First-principles data

When Ni15RhGe4 [P4/mmm] is calculated with DFT (r2SCAN), the unit cell volume is 223.0 Å³ and the number of formula units Z is 1.
We ran DFT (r2SCAN) on Mg₂MnTiN₄ [P2/m] and found that its unit cell volume is 75.36 Å³ and its number of atoms in the cell is 8.